Calculated properties

Compound; Space group; Theory; Result
orthorhombic Ba₂NiAlN₃; Pca2₁; r2SCAN; "unit-cell volume 498.7 Å³; number of formula units Z 4; volume per atom 17.81 Å³"
needle-like SrHfSe₃; -; r²SCAN+rVV10; "unit cell volume 521.2 Å³; number of atoms in the cell 20"
tetragonal Ca₂Sn₂AsP; P4mm; PBEsol; unit cell volume (6 atoms) 153.7 Å³
tetragonal Ag₄CuF₆; P4/mnc; r²SCAN+U; "cell volume 301.0 Å³; number of formula units Z 2; volume per atom 13.68 Å³"
orthorhombic WNbRuNi; Pmmm; HSE06; "cell volume V 56.75 Å³; number of atoms in the cell 4"
orthorhombic MnFe₂Al₃; Cmmm; PBEsol; unit cell volume (Z = 2) 143.6 Å³
Li2SiO3; P31; r2SCAN; cell volume V (18 atoms) 175.7 Å³
monoclinic Mn₈FeGe; P2₁; r2SCAN; "unit cell volume 278.6 Å³; number of formula units Z 2"